First-principles data

Calculations on CuCa₂Si (space group Amm2, orthorhombic) with PET-OMAD-S (machine-learned potential) yield a lowest zone-center optical phonon frequency (negative if imaginary) of 93.46 1/cm.